First-principles data

## tetragonal SSiY2 (I4_1/amd, no. 141)
HSE06 results
volume: 23.1 Å³ per atom